Computed values

LuInO3 [P63cm] was studied in DFT (r2SCAN), where its volume of the unit cell (30 atoms) equals 405.9 Å³ and its volume per atom equals 13.53 Å³.